Bi2GaAu7 [P-4m2, no. 115]
functional: DFT-r2SCAN
energy above hull: 80 meV/atom
cohesive energy: 3.11 eV/atom
states at Fermi level: 0.35 per eV per atom
unenhanced Sommerfeld coefficient: 8.3 mJ/(mol K²)
density: 14.88 g/cm³
formation energy with spin-orbit coupling: 0.042 eV/atom